Computed values

HSE06 gives Cu6 Hf1 Te8 W1 (F-43m, #216) a net moment per formula unit of 0.00 μB. PBE gives Ce2 Sc1 Si2 (P4/mbm, #127) a net moment of 1.36 μB/formula unit. r2SCAN predicts that SrReCdH7 (Imm2) has a net magnetic moment of 0.00 μB/formula unit. HSE06+D3 gives Ag1 Hg2 In1 Te4 (I-42m, #121) a total spin moment per formula unit of 0.00 μB. PBE gives TaCo2 (Fd-3m) a magnetic moment of 0.60 μB/formula unit. r²SCAN+D4 predicts that NbTe5 (P21/m) has a magnetic moment of 0.23 μB/formula unit. r²SCAN+U gives Na2NiScO4 (P-1) a total spin moment of 0.00 μB/formula unit. PBE predicts that MnCo6ZnH2 (Fm-3m) has a magnetic moment of 2.75 μB/formula unit. PBEsol predicts that Co1 In3 Pd2 (P-3m1, #164) (remark: the magnetic order is undecided) has a magnetic moment per formula unit of 0.00 μB. HSE06 gives Lu4V3IrB16 (Pm) (remark: the magnetic order is undecided) a net moment per formula unit of 0.00 μB. r2SCAN predicts that Pt1 Sc1 Si1 (Pnma, #62) has a magnetic moment per formula unit of 0.00 μB. r2SCAN predicts that Co1 Fe8 (I4/mmm, #139) has a total magnetic moment of 23.03 μB per formula unit. r2SCAN predicts that Hf6 Po2 S1 (P-3m1, #164) has a magnetic moment of 0.00 μB per formula unit. PBEsol gives Co1 Ni6 Ru5 (Immm, #71) (remark: another spin order may be lower) a net magnetic moment of 1.62 μB/formula unit. r2SCAN predicts that lithium zinc vanadate (LiZnVO4) (R3, #146) has a net moment per formula unit of 0.00 μB. r²SCANh predicts that Cu1 K2 Nb1 Se4 (Fddd, #70) has a magnetic moment of 0.00 μB per formula unit. PBE predicts that Ir2 Np1 Si2 (I4/mmm, #139) has a total spin moment of 0.00 μB/formula unit. r2SCAN predicts that Ge2 O7 Sn2 (C2, #5) has a total magnetic moment of 0.00 μB per formula unit. DD-r²SCANH predicts that Br6 Li2 Re1 (R-3, #148) (remark: not the ground state) has a total spin moment of 3.00 μB/formula unit. PBEsol+SOC predicts that Cr1 F6 Li2 Na1 (R-3, #148) (remark: another spin order may be lower) has a magnetic moment of 3.0 μB/formula unit. r²SCAN+D3 predicts that Al1 Sc2 (P63/mmc, #194) has a net moment of 0.77 μB/formula unit. PBE0 predicts that rutile germanium(IV) oxide has a total spin moment of 0.00 μB/formula unit. PBE predicts that C7 Si6 V1 (R3m, #160) (remark: another spin order may be lower) has a net magnetic moment of 0.88 μB/formula unit. r²SCAN+rVV10 gives Ag1 Cd1 Cu1 S4 Si1 (Pc, #7) a magnetic moment per formula unit of 0.00 μB.